As measured, ZnGa2O4 (Fd-3m) has a refractive index of 1.936 (spinel, single crystal, at 800 nm, ellipsometry). At the HSEsol level, spinel ZnGa2O4 in Fd-3m (remark: of the electrons alone, at long wavelengths) shows an optical index n of 1.91 and a birefringence of 0.000.